With DFT (PBEsol), we obtain for VS (space group P63mc) (remark: other calculations of this phase find no net moment) a net moment of 2.34 μB/formula unit. Calculations on La5Sc4Si4 (space group I4/m) with DFT (r2SCAN) yield a net moment of 0.00 μB/formula unit. With DFT (PBE), we obtain for CCrGaMn (space group R3m) a net moment of 2.0 μB/formula unit. With DFT (r2SCAN), we obtain for BiCuF6 (space group P42/m) a net moment of 0.00 μB/formula unit. Calculations on Al3K2La4Nb2O18W (space group P-3) with hybrid DFT (HSE06) yield a net moment of 0.00 μB/formula unit. Calculations on Co4Y5 (space group C2/m) with DFT (r2SCAN) yield a net moment of 0.00 μB/formula unit. With DFT (r2SCAN), we obtain for ErFe4B (space group P6/mmm) (remark: 4f moments left out) a net moment of 8.38 μB/formula unit. Calculations on LaCoSi (space group P4/nmm) with DFT (PBE) yield a net moment of 0.30 μB/formula unit.